| formula | symmetry | functional | E_hull [meV/atom] | atomization energy per atom [eV/atom] | volumetric mass density [g/cm^3] |
|---|---|---|---|---|---|
| Zn₇O₂(AsO₆)(AsO₄) | #74 | r²SCAN | 0.0 | 3.96 | 5.93 |
| BaZnSiS₄ | #43 | r2SCAN+rVV10 | 3 | 4.41 | 3.47 |